First-principles data

Cr2Mn2CuAgO8 (Imm2) by r2SCAN+U -> unit cell volume (28 atoms) 303.2 Å³, volume per atom 10.83 Å³
MoHfO5 (Pm) by PET-OMat-S+D3(BJ) (machine-learned potential) -> cell volume (7 atoms) 95.11 Å³
Cu2Sc5 (C2/c) by r2SCAN -> unit-cell volume 577.9 Å³, number of atoms in the cell 28
Zn5Cu4Ba2 (C2/m) by r2SCAN -> unit cell volume (Z = 2) 445.7 Å³
SnSrP2 (I-42d) by HSE06+D3 -> cell volume (Z = 4) 414.4 Å³, volume per atom 25.90 Å³
ZnCd3O4 (Pmm2) by vdW-DF-cx -> conventional cell volume 116.5 Å³, number of formula units Z 1
Bi2Pb5 (R-3m) by r2SCAN+rVV10 -> conventional cell volume (hexagonal axes) 640.1 Å³, number of atoms in the cell 21
CuAgBa (P-6m2) by PET-OMat-S (machine-learned potential) -> unit cell volume (3 atoms) 83.67 Å³
rock-salt NaI by PW91 -> cell volume V (8 atoms) 277.9 Å³, volume per atom 34.74 Å³
AsF3 (Pna21) by rVV10 -> cell volume V 242.0 Å³, number of formula units Z 4
WNi (P4/mmm) by PBEsol -> unit-cell volume (Z = 1) 25.93 Å³, volume per atom 12.96 Å³
NiLaB (P21/c) by r2SCAN -> unit cell volume (Z = 4) 199.6 Å³
InGaAsSb (R3m) by LDA -> conventional cell volume (hexagonal axes) 331.5 Å³, number of formula units Z 3, volume per atom 27.63 Å³
Al7Co3Ti6 (Pmm2) by EAM (force field) -> cell volume 255.3 Å³, number of atoms in the cell 16
MgSc2O4 (Fd-3m) by LDA -> unit cell volume 649.1 Å³, number of atoms in the cell 56
Zn2NiCuSr (Cmcm) by PBEsol -> cell volume V (20 atoms) 351.6 Å³